formula  space group  functional  remark  result
barium germanide Ba<sub>2</sub>Ge  Pnma  r2SCAN  -  total magnetic moment 0.00 μB per formula unit
gold manganese titanium oxide AuMn<sub>2</sub>TiO<sub>4</sub>  Pmmm  PBE  another spin order may be lower  magnetic moment 9.32 μB/formula unit
Hf-Ti-Pb compound HfTiPb<sub>2</sub>  I4/mmm  r2SCAN  the magnetic order is undecided  net magnetic moment 0.2 μB per formula unit
ScTiBiAlO<sub>6</sub>  R3  r2SCAN  another spin order may be lower  magnetic moment per formula unit 0.96 μB
La-Cu-Pb compound LaCuPb<sub>3</sub>  Pm-3m  r2SCAN  -  total spin moment 0.00 μB per formula unit
FeCoPdNi  Pmm2  PBEsol  another spin order may be lower  magnetic moment per formula unit 5.44 μB
EuB2  I4/mmm  HSE06  not the ground state  net moment 6.89 μB/formula unit
K<sub>2</sub>Mn<sub>3</sub>(HPO<sub>3</sub>)<sub>4</sub>  R-3m  r²SCAN+U  -  total spin moment 0.00 μB/formula unit
Rh-Cu compound RhCu  Pm-3m  PBE  another spin order may be lower  net moment m per formula unit 0.95 Bohr magnetons
potassium copper manganese sulfide KCuMnS<sub>2</sub>  I-4m2  PW91  other calculations of this phase find no net moment  magnetic moment per formula unit 5.0 μB
La6AuSi2  Immm  r2SCAN  -  total magnetic moment 0.39 μB/formula unit
rhodium palladium phosphide Rh<sub>5</sub>Pd<sub>3</sub>P<sub>4</sub>  P-43m  r2SCAN  -  net moment 0.00 μB/formula unit
Cu<sub>3</sub>(PO<sub>4</sub>)<sub>2</sub>  P2<sub>1</sub>/c  r2SCAN  -  total spin moment 0.00 μB per formula unit
DyPtPb  F-43m  LDA  not the ground state  magnetic moment per formula unit 5.07 μB
AlTa3N6  Cmcm  r2SCAN  -  total spin moment 0.00 μB per formula unit
Sr6As7N  P1  r²SCAN+rVV10  -  total magnetic moment 0.00 μB/formula unit
H<sub>2</sub>InFeO<sub>4</sub>  Pm  PBE  not the ground state  magnetic moment per formula unit 5.00 μB
Ti5FeN6  C2/m  PBEsol  not the ground state  net moment 3.78 μB/formula unit
La-Cu-In compound LaCu<sub>2</sub>In<sub>2</sub>  C2/m  PBEsol  -  total spin moment 0.00 μB per formula unit
Rb-Ni-In compound RbNi<sub>2</sub>In<sub>9</sub>  P6/mmm  r2SCAN  -  net magnetic moment 0.00 μB per formula unit
KMnCoGa<sub>2</sub>P  P4/nmm  r2SCAN  -  magnetic moment 0.00 μB/formula unit
yttrium platinum iodide Y<sub>2</sub>PtI<sub>2</sub>  P-3m1  PBE  -  magnetic moment 0.00 μB per formula unit
yttrium copper oxide YCu<sub>3</sub>O<sub>3</sub>  Pccn  r2SCAN  -  total spin moment per formula unit 0.00 μB
Cr3Co4CuO12  Im-3  PBE+U  another spin order may be lower  total magnetic moment per formula unit 7.0 μB
NaSr<sub>2</sub>Zr<sub>2</sub>TaN<sub>6</sub>  C2/m  HSE06  -  net magnetic moment 0.00 μB per formula unit
Na2PdCl4  P4/m  PBEsol  -  net moment per formula unit 0.00 μB
Mn<sub>2</sub>FePt<sub>2</sub>CoAl<sub>2</sub>  P-4m2  PBEsol  another spin order may be lower  net magnetic moment 9.01 μB/formula unit
potassium indium aluminum sulfide K<sub>7</sub>In<sub>7</sub>Al<sub>2</sub>S<sub>16</sub>  P1  r²SCAN+rVV10  -  total magnetic moment 0.00 μB per formula unit
nickel manganese vanadium oxide NiMnV<sub>2</sub>O<sub>7</sub>  C2  HSE06  other calculations of this phase find no net moment  total magnetic moment per formula unit 7.00 μB
barite-type CaSO4  Pnma  r2SCAN  -  net moment per formula unit 0.00 μB
NaH<sub>3</sub>F<sub>4</sub>  R-3  r²SCAN+rVV10  -  total spin moment per formula unit 0.00 μB
lithium lanthanum iron oxide LiLa<sub>2</sub>FeO<sub>6</sub>  R-3  PBEsol+U  not the ground state  total spin moment 3.0 μB/formula unit